{"formula": "B₃In₂N₇Sb₂", "sg": "Imm2", "xc": "r2SCAN meta-GGA", "unit-cell volume (28 atoms) [Å³]": 320.0}
{"formula": "FeKLu₂Se₆", "sg": "R3̄", "xc": "HISS", "remark": "doubtful", "unit-cell volume (hexagonal axes) [Å³]": 896.5, "number of formula units Z": 3}
{"formula": "Li₃Pb", "sg": "Fm3̄m", "xc": "r2SCAN meta-GGA", "unit-cell volume [Å³]": 298.7, "number of formula units Z": 4, "volume per atom [Å³]": 18.67}
{"formula": "CuPtY", "sg": "Cmcm", "xc": "r2SCAN meta-GGA", "unit-cell volume (12 atoms) [Å³]": 223.3, "volume per atom [Å³]": 18.61}
{"formula": "CsF₆HgNa", "sg": "P3m1", "xc": "DFT (PBEsol)", "remark": "doubtful: two programs disagree under PBEsol", "unit-cell volume (Z = 1) [Å³]": 171.8, "volume per atom [Å³]": 19.09}
{"formula": "CoKO₂", "sg": "P4/nmm", "xc": "r2SCAN+U", "unit-cell volume [Å³]": 114.2, "number of atoms in the cell": 8}
{"formula": "Ge₂Mg₂Ni₃", "sg": "R3m", "xc": "r2SCAN meta-GGA", "unit-cell volume (hexagonal axes) [Å³]": 291.1, "number of formula units Z": 3}
{"formula": "Na₂Sb₂Th", "sg": "P3̄m1", "xc": "PBEsol+D4+SOC", "unit-cell volume (5 atoms) [Å³]": 151.1}
{"formula": "double perovskite Ba₂BiErO₆", "xc": "DFT (PBEsol)", "unit-cell volume (Z = 4) [Å³]": 623.7}
{"formula": "Cu₂LaO₄", "sg": "Pmmm", "xc": "r2SCAN+U", "unit-cell volume (14 atoms) [Å³]": 187.5, "volume per atom [Å³]": 13.39}
{"formula": "Ti3FeAs2", "sg": "P-4m2", "xc": "r2SCAN meta-GGA", "unit-cell volume (Z = 1) [Å³]": 90.60}
{"formula": "AsBi₃PSc₅", "sg": "Imm2", "xc": "DFT (PBEsol)", "unit-cell volume [Å³]": 464.6, "number of formula units Z": 2, "volume per atom [Å³]": 23.23}
{"formula": "Ag₂Br₃INa₂", "sg": "C2", "xc": "PET-OMat-S (machine-learned potential)", "unit-cell volume [Å³]": 565.2, "number of formula units Z": 2}
{"formula": "Cd₅MgO₆", "sg": "C2", "xc": "SevenNet-0+D3(BJ) (machine-learned potential)", "unit-cell volume (24 atoms) [Å³]": 379.3}
{"formula": "ordered MgS₀.₄Te₀.₆", "sg": "I4̄m2", "xc": "MACE-MPA-0 (machine-learned potential)", "unit-cell volume (20 atoms) [Å³]": 593.2}
{"formula": "CSeZr₂ MAX phase", "xc": "DFT (PBEsol)", "unit-cell volume (8 atoms) [Å³]": 128.1}